Calculated properties

wurtzite-stannite Cu2MgSiS4
functional: r2SCAN
remark: without LO-TO splitting
ω_max(Γ): 516 cm⁻¹